Computed values

r²SCAN run on LaAuGe [P63mc] finished: bulk elastic modulus = 86 GPa